[r2SCAN+SOC] C1 Cu1 Y1 (P42/mmc): unit cell volume (Z = 2) = 94.78 Å³, volume per atom = 15.80 Å³